Simulation summary

Crystal  Space group  Functional  Result
tetragonal RuIrCuAl  P4mm  MACE-MPA-0 (machine-learned potential)  unit-cell volume (4 atoms) 53.42 Å³
monoclinic Y2ZnTiO6  P21/m  r2SCAN+U  unit cell volume (20 atoms) 257.0 Å³; volume per atom 12.85 Å³
tetragonal Ta3VW4  P4/mmm  vdW-DF3-opt1  unit cell volume 128.2 Å³; number of formula units Z 1; volume per atom 16.03 Å³
NiCo2SiGe  P-6m2  PBE  unit-cell volume (5 atoms) 61.96 Å³; volume per atom 12.39 Å³
orthorhombic LaSn  Cmcm  MACE-MPA-0 (machine-learned potential)  cell volume 257.4 Å³; number of atoms in the cell 8; volume per atom 32.18 Å³
monoclinic In2SbSe5  C2/m  r2SCAN+rVV10  volume of the conventional unit cell 910.4 Å³; number of atoms in the cell 32; volume per atom 28.45 Å³
orthorhombic TaNbSb2  Imm2  PBEsol  conventional cell volume 167.8 Å³; number of atoms in the cell 8
rhombohedral HfZrCN  R3m  PET-OMAD-S (machine-learned potential)  unit cell volume (hexagonal axes, 12 atoms) 144.4 Å³
SrS3  Aea2  PBEsol  cell volume (Z = 4) 383.3 Å³
orthorhombic CaY15Si16  Cmm2  r2SCAN  cell volume V (Z = 2) 1396 Å³; volume per atom 21.81 Å³
inverse spinel Mg2SnO4  Imma  PBEsol  unit cell volume 325.0 Å³; number of formula units Z 4
orthorhombic CuMnPt2O6  Cmmm  r2SCAN+U  unit-cell volume 221.8 Å³; number of atoms in the cell 20